Simulation summary

Within r²SCAN+rVV10, the silver cobalt chromium fluoride AgCoCrF7 [Cc] is found to have a total spin moment of 0.00 μB per formula unit.